First-principles data

We ran r2SCAN on AlFeZr in Imma (remark: metallic, and in good metals electrons carry most of the heat) and found that its ratio of bulk modulus to shear modulus is 1.38, its longitudinal sound velocity vL is 6.27 km s⁻¹, its sound velocity vT (shear mode) is 3.81 km s⁻¹, its Debye sound velocity vD is 4.21 km s⁻¹, its TD is 495 K and its glass limit of κ_lat is 1.2 W/(m·K).